r2SCAN with spin-orbit coupling gives NaPbSbS3 (space group Cm) a band gap with spin-orbit coupling in r2SCAN of 0.73 eV.